Calculated properties

* orthorhombic CsYHgSe3 in No. 63, uniaxial strain ε = -0.75% along [010]: TASK mean electron mass 0.39 electron masses
* orthorhombic NbRhPt3 in No. 63: DFT (r2SCAN) unscreened plasma energy of free electrons 3.47 eV, least unscreened plasma energy over polarisations 2.93 eV, sunlight absorbed by an opaque piece 35 %, daylight through a 10 nm film 10 %, width of hyperbolic range 0.00 eV, mean interband ε2 from 800 to 2500 nm 55